First-principles data

| Crystal | Symmetry | Case | Theory | Remark | Formation energy [eV/atom] |
|---|---|---|---|---|---|
| Nb3TiC2As2 | P3m1, trigonal | - | PBEsol | - | -0.83 |
| ZrHfPb2O6 | Fm-3m, cubic | - | PBEsol | - | -2.51 |
| TcTi2O6 | Pnnm, orthorhombic | - | r2SCAN | - | -2.76 |
| double perovskite TaCoCa2O6 | - | - | r2SCAN | - | -2.83 |
| NaCu2ScF8 | C2/m | - | r2SCAN+U | - | -2.87 |
| PdRuMo2 | I4/mmm, tetragonal | - | r2SCAN | - | 0.02 |
| GeIrSe | P21/c, monoclinic | - | r2SCAN | - | -0.51 |
| IrHf2B2 | P4/mbm, tetragonal | - | r2SCAN | - | -0.99 |
| CdKCsO2 | C2/m, monoclinic | - | r2SCAN+D3(BJ)-ATM | doubtful: it includes the strain energy of another functional's geometry | -1.25 |
| MnCs2Te3 | Cmcm, orthorhombic | - | r2SCAN+rVV10 | - | -0.89 |
| MnBa2O4 | I4/mmm, tetragonal | - | r2SCAN | - | -2.66 |
| RuGe0.891Si0.109 | P213, cubic | random-alloy phase | r2SCAN | - | -0.30 |
| PtRh2Zn | Cmmm | - | LDA | doubtful: it includes the strain energy of another functional's geometry | -0.21 |
| MgLi | P-6m2, hexagonal | - | AM05 | - | -0.02 |
| Al4Pt2W2Nb | C222, orthorhombic | - | optB86b-vdW | doubtful: it includes the strain energy of another functional's geometry | -0.20 |
| HfAgZn | P4/nmm | - | PET-MAD-S 1.6 (machine-learned potential) | - | -0.10 |
| PuMnF6 | Fm-3m, cubic | - | r2SCAN+U | - | -3.50 |
| AgAl5Se8 | P-42m | - | r2SCAN+rVV10 | - | -0.90 |
| ZrCuS3 | P21/m, monoclinic | - | r2SCAN | - | -1.11 |
| Lu2CoGa3 | P-3m1 | - | r2SCAN | - | -0.58 |
| PbLu3C | Pm-3m, cubic | - | r2SCAN | - | -0.71 |
| CoMnHf | Imma, orthorhombic | - | r2SCAN | - | -0.29 |
| Au2CdGeS4 | Amm2 | - | SCAN | doubtful: it includes the strain energy of another functional's geometry | -0.17 |
| PtNbS2Se2 | Pm, monoclinic | two-dimensional crystal, 1 layer | PET-OMat-S (machine-learned potential) | doubtful: it includes the strain energy of another functional's geometry | -0.56 |
| Ni2Si0.5Fe0.5O4 | Fd-3m, cubic | random-alloy phase | r2SCAN+U | - | -1.68 |
| C10H8O2 | P21, monoclinic | - | r2SCAN+rVV10 | - | -0.20 |
| CaBaLi2P2 | P-3m1, trigonal | - | r2SCAN+SOC | doubtful: it includes the strain energy of another functional's geometry | -1.15 |
| TaZrHf2Si2 | Fmm2, orthorhombic | - | PBEsol | - | -0.76 |
| BiMn2Y5 | I4/mcm, tetragonal | - | r2SCAN | - | -0.28 |
| Pt3Fe3Nb2 | Pmmm, orthorhombic | - | PBEsol | - | -0.43 |
| W2Cs3Br9 | P63/mmc, hexagonal | - | HSEsol | - | -1.18 |
| U4Ba3N9 | R-3m, rhombohedral | - | r2SCAN | - | -1.47 |